First-principles data

Crystal & Symmetry & Case & Method & Remark & Result & measured \\
\hline
Ni2CoB & Cmcm, orthorhombic & - & r²SCAN & - & reflectance (λ = 450 nm) 51 %; reflectance (λ = 550 nm) 56 %; reflectance (λ = 633 nm) 63 %; reflectance (λ = 650 nm) 64 % & - \\
Ti2FeCo & P4/mmm & - & r²SCAN & - & net spin moment 0.24 μ_B/atom & - \\
ZnLiKP2O7 & Pmc21, orthorhombic & - & r²SCAN & - & P–O nearest-neighbor distance 1.50 Å; Li–O nearest-neighbor distance 1.90 Å; Zn–O nearest-neighbor distance 1.93 Å; K–O nearest-neighbor distance 2.79 Å & - \\
B19 IrW & Pmma, orthorhombic & - & r²SCAN & - & net spin moment 0.00 μ_B/atom & - \\
Ru5Hf2B2As & P4/mbm, tetragonal & - & r²SCAN & - & real relative permittivity (n² − k²) at 633 nm 17; imaginary part of the dielectric constant at a wavelength of 633 nm 22 & - \\
P63/mmc Ti2InN(0001)/P63/mmc Ru(0001) interface & - & - & r2SCAN+rVV10 & - & work of interfacial separation 5.75 J m⁻²; shortest interatomic distance across the interface 2.45 Å; work function difference (Ti2InN minus Ru) -0.224 eV & - \\
Pd2Pt3In & Fddd & - & r²SCAN & - & ΔH_f -0.34 eV per atom & - \\
Cu3Mg3Y & P63/m, hexagonal & - & r²SCAN & - & reflectance (λ = 450 nm) 63 %; reflectance (λ = 550 nm) 70 %; reflectance (λ = 633 nm) 73 %; reflectance (λ = 650 nm) 73 % & - \\
Ca5Mg4 & C2/m & - & r²SCAN & - & real relative permittivity (n² − k²) at 633 nm -9.5; imaginary part of the dielectric constant at a wavelength of 633 nm 6.3 & - \\
R-Nb2O5 & C2/m & temperature: 300 & Boltzmann equation in the hybrid HSE06 & - & average lattice thermal conductivity at 300 K from the Boltzmann transport equation (HSE06) 10.23 W/(m·K); smallest principal value of the HSE06 BTE lattice thermal conductivity tensor at 300 K 8.05 W/(m·K); highest-to-lowest directional ratio of lattice thermal conductivity κ_l at 300 K obtained by solving the BTE with HSE06 1.49; avg. phonon linewidth/frequency (300 K, BTE, HSE06) 2.26 %; off-diagonal share of the lattice thermal conductivity at 300 K in an HSE06 BTE calculation 3.32 % & Nb2O5 (amorphous): thermal conductivity = 1 W/(m K) (film, 298 K, before heating, picosecond thermoreflectance) \\
Pr(HPO3)(H2PO2)·2H2O & P212121, orthorhombic & - & r2SCAN+rVV10 & - & H–O nearest-neighbor distance 0.98 Å; H–P nearest-neighbor distance 1.41 Å; P–O nearest-neighbor distance 1.50 Å; Pr–O nearest-neighbor distance 2.37 Å & - \\
Bi_Ge or Bi_Si at the SiO2/Si0.75Ge0.25(001) interface & - & sheet concentration of 1.66×10¹⁴ atoms/cm² & HSE & energies inside the insulator are largely the cost of charging the slab; an idealized interface; this method failed its lab check & substitutional impurity energy on the germanium site in the bulk region of Si0.75Ge0.25, referenced to the principal interface site 0.01 eV; energy to move the dopant from the main interface site to the Ge site in the third atomic layer of Si0.75Ge0.25 0.00 eV & - \\
Hf3MnK2S8 & R3m, rhombohedral & - & r2SCAN+rVV10 & - & average atomic basin volume of potassium from Bader analysis 22.5 Å³; average atomic basin volume of manganese from Bader analysis 11.4 Å³; average atomic basin volume of hafnium from Bader analysis 12.1 Å³; average atomic basin volume of sulfur from Bader analysis 30.7 Å³ & - \\
ordered Cs0.5Li0.5I & P4/nmm, tetragonal & - & mBJ & - & calculated min. direct gap 5.206 eV & - \\
VFeSbO6 & P42nm, tetragonal & at T = 600 K & r2SCAN+U & - & frequency at which the normalised accumulated lattice thermal conductivity reaches 50% 90 cm-1; frequency at which the normalised accumulated lattice thermal conductivity reaches 90% 268 cm-1 & - \\
zinc-blende GaN & F-43m & Ni substituting for Ga, 1 in 16 & HISS & - & calculated largest gap near E_F 2.948 eV; calculated E_gap (HOMO-LUMO) 2.948 eV; total magnetization of the cell 3 μB; highest spin moment of any atom 1.941 μB & undoped GaN (cubic, F-43m): band gap = 3.3 eV \\
ZnRh2Fe & P4/mmm, tetragonal & - & r²SCAN & - & stiffness coefficient c11 305 GPa; stiffness coefficient c12 167 GPa; stiffness coefficient c13 159 GPa; stiffness coefficient c33 294 GPa; stiffness coefficient c44 118 GPa; stiffness coefficient c66 123 GPa & - \\
wurtz-kesterite SnZnLi2Se4 & - & - & vdW-DF-cx & - & ΔH_f -0.77 eV per atom & - \\
trichlorosulfonium tetrachloroaluminate (AlSCl7) & Pc, monoclinic & - & r2SCAN+rVV10 & - & volume per atom 27.2 Å³ per atom & - \\
monoclinic gallium oxide & - & complex of a Ga monovacancy and H in an interstitial position & r²SCAN & the host may rearrange around v_Ga–H_i(+1); v_Ga–H_i can rearrange into a lower defect & (+/−) charge transition level above the VBM 0.54 eV & - \\
RuWV2 & Fm-3m, cubic & - & r²SCAN & metallic, and in good metals electrons carry most of the heat & ratio of bulk to shear moduli (K/G) 2.10; longitudinal elastic wave velocity (v_l) 6.16 km/s; shear sound velocity 3.33 km/s; Debye sound velocity v_D 3.71 km/s; θ_Debye 460 K; κ_min 1.2 W/(m·K) & - \\
Y3Ni2Sn7 & Cmmm & - & r²SCAN & - & bare intraband plasma frequency ħω_p 3.50 eV; minimum Drude plasma frequency over polarization directions 2.70 eV; ħω of the lowest plasmon 13.78 eV; plasmonic quality factor −ε_1/ε_2 at 633 nm 0.19; solar absorptance α_s (opaque) 37 %; luminous transmittance T_lum for a 10 nm thin film 21 % & - \\
Rb2OsCl4F2 & I4/mmm & - & HSE & - & calculated band gap 2.17 eV & - \\
Zr4PtCu & P4/mmm & - & r²SCAN & - & average partial charge on platinum by Bader partitioning -1.83 e; average partial charge on copper by Bader partitioning -1.22 e & - \\